Ra2Mn(OH)6 (space group P21/c, #14); r2SCAN+U; mean Bader basin volume (Ra) 26.7 Å³; mean Bader basin volume (Mn) 10.3 Å³; mean Bader basin volume (O) 15.9 Å³; mean Bader basin volume (H) 2.4 Å³
CeCoSi2 (space group Cmcm); r²SCAN; mean Bader basin volume (Ce) 18.9 Å³; mean Bader basin volume (Co) 14.2 Å³; mean Bader basin volume (Si) 16.6 Å³